* ZrTi5C3 (C2/m), dilute Cu solute: DFT (r2SCAN) heat of solution of Cu 1.70 eV, heat of solution of Cu at saturation 2.08 eV, change of volume by one atom of Cu 12.5 Å³, excess of the heat at saturation over that from the element 0.38 eV